DFT results

GaZr6P2 (P-62m) was studied in SevenNet-0 (machine-learned potential), where its unit cell volume (9 atoms) equals 175.4 Å³.

Within r2SCAN, Fe3AsN (I4/mcm) is found to have a volume of the unit cell of 238.2 Å³, a number of formula units Z of 4 and a volume per atom of 11.91 Å³.

Within SCAN, WRh7 (Fm-3m) is found to have a volume of the unit cell of 439.7 Å³ and a number of formula units Z of 4.

Within PET-OMat-S (machine-learned potential), Al3P2N (P3m1) is found to have a cell volume V of 103.2 Å³ and a number of atoms in the cell of 6.